Calculations on WZr3 (Immm, no. 71) with hybrid DFT (HSE06) yield a cell volume V (8 atoms) of 169.3 Å³. With DFT (r2SCAN), we obtain for TaMg3O5 (P1, no. 1) a unit cell volume of 558.9 Å³ and a number of atoms in the cell of 54.